Computed values

We ran r2SCAN on LaO₆SnTa (Pna2₁) and found that its volume of the conventional unit cell is 477.4 Å³ and its number of formula units Z is 4.

We ran vdW-DF2 on Ni₂Pd (Immm) and found that its volume of the conventional unit cell (6 atoms) is 82.45 Å³.

When C₂TaW (Pmm2) is calculated with r2SCAN, the volume of the conventional unit cell is 43.91 Å³ and the number of formula units Z is 1.

When C₈H₆Cl₄ (P1̄) is calculated with r2SCAN+D3(BJ), the volume of the conventional unit cell is 238.3 Å³ and the number of formula units Z is 1.

We ran PBEsol on CuHfZr (C2/m) and found that its volume of the conventional unit cell is 221.7 Å³ and its number of formula units Z is 4.

We ran PBEsol on Sr2RuNbO6 (P4/mmm) and found that its volume of the conventional unit cell is 124.4 Å³ and its number of atoms in the cell is 10.

We ran PET-OMat-S (machine-learned potential) on Zr5Al2C3 (R-3m) and found that its volume of the conventional unit cell (hexagonal axes) is 497.0 Å³ and its number of formula units Z is 3.

When CaCoC (P4/nmm) is calculated with PBEsol, the volume of the conventional unit cell is 90.18 Å³ and the number of formula units Z is 2.

We ran PBEsol+D3(BJ) on GaInTe₂ (P4/mmm) and found that its volume of the conventional unit cell is 102.8 Å³ and its number of formula units Z is 1.

When Mo3B4 (Immm) is calculated with r2SCAN-L, the volume of the conventional unit cell is 135.5 Å³ and the number of formula units Z is 2.

When HNa₂P (I4mm) is calculated with PBEsol, the volume of the conventional unit cell is 159.8 Å³ and the number of atoms in the cell is 8.

We ran r2SCAN on eta-manganese(II) nitride (remark: not the ground state) and found that its volume of the conventional unit cell (10 atoms) is 103.6 Å³ and its volume per atom is 10.36 Å³.

When SrCu2SiS3Se (P1) is calculated with r2SCAN, the volume of the conventional unit cell is 170.6 Å³, the number of atoms in the cell is 8 and the volume per atom is 21.32 Å³.

When Cd₂Hg₄S₃Se₃ (P1) is calculated with r2SCAN, the volume of the conventional unit cell (Z = 1) is 331.4 Å³.

When Lu₄S₃Se (Cmmm) is calculated with r2SCAN, the volume of the conventional unit cell is 322.0 Å³ and the number of formula units Z is 2.

When HgPb₃Te₄ (R3m) is calculated with PBE, the volume of the conventional unit cell (hexagonal axes) is 1076 Å³ and the number of formula units Z is 3.